Computed values

crystal & symmetry & functional & volume of the unit cell (hexagonal axes, 24 atoms) [Å³] \\
\hline
MgTi3Fe4 & R-3m & SevenNet-0 (machine-learned potential) & 316.4 \\